Computed values

zircon-type CeSiO$_4$, free holes; HSE06 with spin–orbit coupling; 900 K Seebeck coefficient when doped to 1e+18 carriers per cubic centimeter 851 μV K⁻¹; 900 K Seebeck coefficient when doped to 1e+19 carriers per cubic centimeter 652 μV K⁻¹; 900 K Seebeck coefficient when doped to 1e+20 carriers per cubic centimeter 454 μV K⁻¹; 900 K Seebeck coefficient when doped to 1e+21 carriers per cubic centimeter 257 μV K⁻¹
L12 AgCu$_3$; LAK; mean atomic volume 14.0 Å^3/atom